DFT results

[r²SCAN] monoclinic AlCuSeS (Cc, No. 9): bulk modulus = 80 GPa
[r²SCAN] rhombohedral CdZnKBO3Cl2 (R3, No. 146), at p = 0.5 GPa: theoretical smallest direct gap = 4.125 eV
[DD-RSH-CAM with spin-orbit coupling] tetragonal Ba2CsSiO4F (I4/mcm, No. 140): theoretical band gap = 7.9 eV
[r²SCAN] LaCrSe3 (Pnma), at 600 K: median free path (heat carriers) = 9.4 nm, median speed (heat carriers) = 2.2 km/s, median lifetime (heat carriers) = 4.1 ps
[r²SCAN] monoclinic Bi2CaF8 (C2/m, No. 12): energy of formation = -3.0 eV/atom
[revTPSS] cubic ordered Ga0.25Al0.75As (P-43m, No. 215), (001) biaxial strain, ε = +3%: volume = 24 Å³/atom
[r²SCAN+rVV10] Ba2GaGeTe5 (Cmc21): plasma frequency = 1.67 eV, rms Fermi velocity = 3.13 ×10⁵ m/s, resistivity times mean free path = 62.1 ×10⁻¹⁶ Ω m², lowest plasma frequency = 0.39 eV, highest plasma frequency = 2.35 eV, resistivity times mean free path along best axis = 35.1 ×10⁻¹⁶ Ω m²
[HSE06 + spin-orbit coupling] interface of In0.1875Ga0.8125As0.6875Sb0.3125 with In0.25Al0.75As0.75Sb0.25, coherently strained to (001)-oriented InP: electron barrier from the first layer into the second = 0.635 eV, hole barrier from the first layer into the second = 0.385 eV, theoretical first layer's gap = 0.569 eV, theoretical second layer's gap = 1.59 eV
[HSE06] rhombohedral ErNaS2 (R-3m, No. 166), sulfur self-interstitial (remark: 4f levels left out): transition level above valence band (+2/+1) = 0.39 eV, transition level below conduction band (+2/+1) = 2.86 eV, transition level above valence band (+1/0) = 0.45 eV, transition level below conduction band (+1/0) = 2.80 eV, transition level above valence band (0/-2) = 3.10 eV, transition level below conduction band (0/-2) = 0.16 eV
[r²SCAN] orthorhombic W2Si (Fddd, No. 70): states at Fermi level with spin-orbit coupling = 0.41 per eV per atom, cohesive energy with spin-orbit coupling = 6.75 eV/atom
[r²SCAN] NaBa3SbO6 (R-3c): electron density of states mass = 0.45 m_e, effective density of conduction states at 300 K = 7.5e+18 per cm³, distance to the next conduction band = 0.70 eV, hole mass = 3.3 m_e, hole density of states mass = 6.1 m_e, effective density of valence states at 300 K = 3.8e+20 per cm³
[r²SCAN] NiAs-type MgSe (P63/mmc): theoretical band gap = 3.1 eV; vs experimental value: MgSe (zinc blende, F-43m): band gap = 4.05 eV (300 K)
[r²SCAN] YIrSn (Pnma): shear modulus = 36.5 GPa, Young's modulus = 100 GPa, Poisson ratio = 0.37, density = 10.4 g/cm³, hydrostatic bulk modulus = 126 GPa, universal anisotropy index = 0.90
[r²SCAN] rhombohedral GaSiAsSe (R3m, No. 160): bulk modulus = 25 GPa
[r²SCAN] VW2MoCr (P21/m): states at the Fermi level = 0.46 per eV per atom
[r²SCAN+rVV10 with HSE06 band edges] 3R-MoSeS (R3m), Cr on Mo's site: emission width at 300 K (hole capture at charge -1) = 0.28 eV
[r²SCAN] monoclinic ZrPbCa2O6(211) surface (P21/c, No. 14): surface energy = 1.2 J/m2
[r²SCAN with HSE06 band edges] scheelite-type ScVO4 (I41/a), interstitial Sc: zero phonon line (hole capture at charge +2) = 2.00 eV, relaxation energy (hole capture at charge +2) = 0.85 eV, mean phonon energy (hole capture at charge +2) = 71 meV, lower bound on the Huang Rhys factor (hole capture at charge +2) = 12.0, emission peak if radiative (hole capture at charge +2) = 1.15 eV
[r²SCAN] Sr6IrIn2 (P21/c): magnetisation = 0.030 T, spin polarisation at Fermi level = -75 %
[r²SCAN] 27H-carborundum (P3m1, No. 156): electronic permittivity = 6.61, ionic permittivity = 3.32, refractive index = 2.57, birefringence = 0.041, reflectance below the gap = 0.194, electronic polarisability = 3.21 Å³ per formula unit; vs experimental value: SiC (3C, F-43m): electronic permittivity = 6.38 (infrared transmission); SiC (moissanite, P63mc): refractive index = 2.67; SiC (α (4H or 6H)): size of the birefringence = 0.043 (single crystal, at 589 nm)
[r²SCAN] LaMgCuAg (F-43m): energy of formation = -0.2 eV/atom
[r²SCAN+rVV10] Cu2At3 (Imm2): wavelength (dip in reflectance) = 740 nm, reflectance (dip in reflectance) = 3 %
[r²SCAN+rVV10 with HSE06 band edges] orthorhombic ordered MgSe0.75S0.25 (Pmn21, No. 31), vacancy on the selenium sublattice, Wyckoff site 2a, x = 0, y = 0.16, z = 0.62 (remark: further charges may be stable): zero phonon line (hole capture at charge 0) = 2.13 eV, mean phonon energy (hole capture at charge 0) = 26 meV
[r²SCAN+U] orthorhombic VMnFrF6 (Imma, No. 74): largest spin moment within a sphere = 4.21 μB, mean spin splitting in the top 1 eV of filled states = 0.056 eV, mean spin splitting in the bottom 1 eV of empty states = 0.011 eV, best other order less best altermagnet = -0.1 meV per magnetic atom
[HSE06 + spin-orbit coupling] CaCuAs (P63/mmc): undoped conductivity over relaxation time (300 K) = 0.00033 ×10¹⁸ per Ω m s, undoped conductivity over relaxation time (600 K) = 0.088 ×10¹⁸ per Ω m s, undoped conductivity over relaxation time (900 K) = 0.77 ×10¹⁸ per Ω m s
[r²SCAN] orthorhombic InAu5Sc6 (Immm, No. 71): absorption of a small sphere in water (400 to 700 nm) = 21 μm²/μm³, absorption of a small sphere in water (700 to 1350 nm) = 11 μm²/μm³
[HSE06 + spin-orbit coupling] MgGa2Se2S2 (R-3m), electrons: highest power factor over relaxation time (300 K) = 4.2 ×10¹⁰ W/(m K² s), highest power factor over relaxation time (600 K) = 18 ×10¹⁰ W/(m K² s), highest power factor over relaxation time (900 K) = 39 ×10¹⁰ W/(m K² s)
[HSE06] AlVO4 (P3121): energy of formation = -2.7 eV/atom
[r²SCAN+U] orthorhombic WURbO6 (Imma, No. 74): nearest neighbours (W–O) = 1.91 Å, nearest neighbours (U–O) = 2.12 Å, nearest neighbours (Rb–O) = 3.26 Å
[r²SCAN] hexagonal Ti4InN2S (P-6m2, No. 187): resistivity times mean free path along worst axis = 23.1 ×10⁻¹⁶ Ω m²
[DD-RSH-CAM] Ga27As26N (P1), N vacancy: transition level above valence band (+1/-1) = 0.74 eV, transition level below conduction band (+1/-1) = 0.44 eV
[r²SCAN] orthorhombic Al5Zn (Amm2, No. 38): width of hyperbolic range = 0.00 eV, mean interband ε2 from 800 to 2500 nm = 90